DFT results

1. Al2In (space group P-3m1, No. 164), under biaxial strain of -2% in the (0001) plane: vdW-DF-cx average DOS within approximately ±0.2 eV of the Fermi level 0.411 states/eV per atom, mean Fermi velocity ⟨vF⟩ 12.82 10⁵ m/s
2. Ir5Rh (space group Amm2), (110) surface, 6.9 Å film: GAM average DOS within approximately ±0.2 eV of the Fermi level 1.386 states/eV per atom